According to HSE06+D3(BJ), tetragonal Nb2S (P4/nmm) has a cell volume of 94.80 Å³ and a number of atoms in the cell of 6. According to r2SCAN+rVV10, C10H10ClNO (P21) has a cell volume (Z = 2) of 445.3 Å³. At the r²SCAN level, hexagonal CdPd2 (P6_3/mmc) shows a cell volume of 99.65 Å³ and a number of formula units Z of 2. At the r2SCAN+rVV10 level, SnHfBr6 (C2/m) shows a cell volume of 520.1 Å³ and a number of atoms in the cell of 16. At the LDA level, AgAl2Cu2 (P4/m) shows a cell volume of 132.5 Å³, a number of atoms in the cell of 10 and a volume per atom of 13.25 Å³. At the HSE level, NiPt5Zn4 (P4/mmm) (remark: doubtful) shows a cell volume (10 atoms) of 141.5 Å³. According to PET-MAD-S 1.6 (machine-learned potential), trigonal AlAs3Ga2 (P3m1) has a cell volume (6 atoms) of 137.1 Å³ and a volume per atom of 22.84 Å³. At the r²SCAN level, hexagonal GeTa (P6_3/mmc) shows a cell volume of 87.07 Å³ and a number of formula units Z of 2.